Calculated properties

Crystal & Space group & Case & Functional & Remark & Result \\
\hline
Bi12MnO20 & C2 & - & r2SCAN+U & - & effective density of states in the valence band at 300 K 3.9e+20 cm⁻³; ΔE to next VB (same spin) 0.69 eV; energy separation between the spin-up and spin-down valence-band maxima 0.91 eV \\
KYCrCl6 & C2/c & - & r2SCAN + SOC & - & magnetocrystalline anisotropy constant 0.22 MJ/m³; E_MCA 0.36 meV per magnetic atom; spin magnetization 0.18 T \\
ordered Mg0.5Cd0.5Te0.75Se0.25 & C2 & - & r2SCAN+rVV10 & - & ΔH_f -0.84 eV atom⁻¹ \\
LaAu7Zn5 & C2 & neutral interstitial oxygen atom (O_i), 26-atom cell, from the pure elements & r2SCAN & doubtful & defect formation energy -2.09 eV \\
SrLaIn & P3m1 & - & r2SCAN & - & La 5d electron count per atom (filled states) 2.2; occupied La 5d band centre relative to E_F -1.22 eV; La 4f electron count per atom (filled states) 0.1; occupied La 4f band centre relative to E_F -0.59 eV; In 5s electron count per atom (filled states) 1.4; occupied In 5s band centre relative to E_F -5.02 eV \\
ilmenite-type CdSnO3 & - & -2.4% biaxial strain in the (10-10) plane & LDA & - & total energy per atom referenced to zero strain 10.29 meV atom⁻¹; average in-plane stress (tensile positive) -5.515 GPa \\
HfCoZn & Cmcm & - & r2SCAN & - & magnetization M 0.00 μB per atom \\
InGaVF6 & P312 & (0001) surface, ending in half a plane of In over 3 F & r2SCAN+U & - & Δz of surface In (positive away from the slab center) -0.42 Å \\
KNd(SO4)2 & P21/c & - & r2SCAN & - & electron effective mass along [010] 11 m₀; m_e* at 5° from the ab-plane normal 14 m₀; m_e* (5° from [100]) 31 m₀ \\
Rb3AcU2O9 & P-3m1 & - & r2SCAN & - & electron DOS mass m_de 25 m₀; 300 K effective density of conduction-band states N_C 3.2e+21 cm⁻³; spacing of the two lowest CBs 0.00 eV; effective hole mass 1.0 m₀; m*_DOS,h 2.5 m₀; effective density of states in the valence band at 300 K 1e+20 cm⁻³ \\
CoP4O11 & P21/c & - & HSE06 & - & calculated band gap E_g 4.94 eV \\
PrNHCl & P63mc & - & r2SCAN & - & NN N–H separation 1.03 Å; NN Pr–N separation 2.40 Å; NN H–Cl separation 2.79 Å \\
L12 CuAu3(111)/trigonal Hf2N2S(0001) interface & - & - & r2SCAN+rVV10 & this method failed a lab check: work of separation & interface separation energy 1.02 J/m² \\
Mg8Pt4Pd2ZnAu & P2/m & - & PET-MAD-S 1.6 (machine-learned potential) & without LO-TO splitting & highest Γ-point phonon frequency 314 cm-1 \\
Sc4PdZnGa2 & R-3m & (11-20) surface, 7.0 Å film & PBEsol & - & electron work function 3.95 eV \\
amorphous Ge46Sb16Se38 & - & - & r2SCAN+rVV10 & a learned potential made the glass & material density 5.094 g/cc; tensile modulus 36.142 GPa; mean coordination 3.113; mean nearest-neighbour bond distance 2.529 Å; formation energy per atom -0.050 eV atom⁻¹ \\